Computed values

RPBE run on (110)-oriented cubic Fe12CoGe3 surface in Pm-3m finished: RPBE-calculated oxygen adsorption energy ΔE_O* = -0.672 eV
RPBE run on rhombohedral Ti3N2 in R-3c finished: RPBE-calculated oxygen adsorption energy ΔE_O* = -2.567 eV
RPBE run on (001)-oriented monoclinic FePd surface in C2/m, slab: large finished: RPBE-calculated oxygen adsorption energy ΔE_O* = 1.05 eV